DFT results

HSE run on rock-salt calcia (No. 225) finished: magnetic moment = 0.00 μB/formula unit
r²SCAN+rVV10 run on V2MoS6 (No. 12) finished: net magnetic moment = 0.00 μB per formula unit
GGA-PBEsol run on TiWCo2Si4 (No. 10) finished: net moment per formula unit = 0.02 μB
r²SCAN+rVV10 run on K2Na2CdP2 (R-3m) finished: net magnetic moment = 0.00 μB per formula unit
r²SCAN+rVV10 run on Fr2CsBr5 (C2/m) finished: net magnetic moment = 0.00 μB/formula unit
GGA-PBE run on TiCoGe (No. 189) finished: total spin moment = 0.00 μB per formula unit
r²SCAN+U run on Na3Sr2MoO6 (No. 12) finished: total spin moment per formula unit = 0.00 μB
r²SCAN+rVV10 run on LaGa3O6 (Pna21) finished: total magnetic moment per formula unit = 0.00 μB
r²SCAN run on Ac2SnTe (No. 141) finished: total spin moment per formula unit = 0.00 μB
r²SCAN+rVV10 run on PbVO2H (No. 123) (remark: not the ground state) finished: total spin moment = 2.00 μB/formula unit
r²SCAN run on Y3FeCo6Ni2 (No. 166) finished: net magnetic moment = 11.05 μB per formula unit
r²SCAN run on EuPtAl2 (No. 166) (remark: another spin order may be lower) finished: total magnetic moment = 7.62 μB/formula unit